DFT results

## chalcopyrite-type BeSiP₂
PBEsol results
E_form: -0.39 eV atom⁻¹

## KCo₅S₈ [#12]
r²SCAN results
first-neighbor distance r(Co–S): 2.19 angstrom
first-neighbor distance r(K–S): 3.18 angstrom

## Pd15Sn4Bi [P4/mmm]
r²SCAN results
4d orbital population per Pd atom (occupied states): 9.4
barycentre of the filled part of the Pd 4d band referenced to the Fermi energy: -3.00 eV
5s orbital population per Sn atom (occupied states): 1.4
barycentre of the filled part of the Sn 5s band referenced to the Fermi energy: -7.82 eV
5p orbital population per Sn atom (occupied states): 2.4
barycentre of the filled part of the Sn 5p band referenced to the Fermi energy: -4.50 eV

## PtO₂(O₂) [#12]
r²SCAN+rVV10 results
pressure derivative of the band gap: 8.3 meV/GPa
calculated dE_g/d ln V: -0.20 eV
calculated change in the smallest direct energy gap per unit volumetric strain: -0.27 eV
volume dependence of the magnetic moment, ∂ln m/∂ln V: 0.00
bulk modulus: 24.4 GPa

## Ca₂Au₇Al₁₂ [#147]
r²SCAN results
D(EF) with spin-orbit interaction: 0.32 per eV per atom

## melt-quenched amorphous BCaOx (B:Ca = 55:45)
r²SCAN+rVV10 results
remark: a learned potential made the glass
mass density: 2.70 g/cc

## Bi₂ZrO₅ [#2]
r²SCAN+rVV10 results
volume per atom: 13.8 Å³ per atom

## HfCoNiAl [#216]
r²SCAN results
m(Co): 1.45 μB
m(Ni): 0.64 μB

## Rb₆Ti₇Te₁₄ [#147]
r²SCAN+DMFT at 600 K with a fixed double counting results
percentage of magnetic-ion-derived states at the poorer edge of the DMFT gap Eg, reported as 0 if Eg is zero or set by a wide band: 0.00 %

## NaCu₂(SeO₄)₂(OH)₂ [#12], (201̄) facet, O termination above O, Se and H
r²SCAN results
outward relaxation of surface O atoms relative to the slab center: -0.30 angstrom

## CaTi4S8 [R-3m]
r²SCAN results
product of resistivity and electron mean free path along the least favourable axis: 51.7 ×10⁻¹⁶ Ω m²
spin polarization of the current: 16 %

## ScGeSe3 [Cmc21], +1% biaxial strain in the (010) plane, other dimensions held
r²SCAN+rVV10 results
density of electronic states g(E) within roughly 0.2 eV on either side of the Fermi level: 0.241 states/eV per atom
strain energy per atom: 1.894 meV atom⁻¹
mean in-plane normal stress in the tension-positive convention: 1.266 GPa

## MnPa₄O₁₀ [#87]
r²SCAN results
elastic stiffness constant C11: 350 GPa
elastic stiffness constant C12: 137 GPa
elastic stiffness constant C13: 105 GPa
elastic stiffness constant C33: 369 GPa
elastic stiffness constant C44: 50.3 GPa
elastic stiffness constant C66: 84.8 GPa

## ZrIrSi [Pnma]
r²SCAN results
superconducting energy gap: 0.71 meV
superconducting gap spread: 28 %
London magnetic penetration depth: 88 nm
coherence length ξ: 53 nm
renormalized Sommerfeld coefficient γ0(1 + λep): 6.7 mJ/(K² mol of formula units)
Fermi-level density of states g(EF) summed over spin: 0.56 per eV per atom

## Sr2Pd4Bi3Sb [P-4m2]
r²SCAN+rVV10 results
product of resistivity and electron mean free path along the least favourable axis: 52.5 ×10⁻¹⁶ Ω m²

## Ca₂Y₂O₅ [#63], Hᵢ defect
the study of a defect (r²SCAN, against HSE06's band edges) results
defect formation energy at mid-gap under the most favorable growth conditions: 0.25 eV